Q: What does r2SCAN give for In3 Mn4 W1 in P4/mmm?
A: The net magnetic moment μ is 1.47 Bohr magnetons per atom.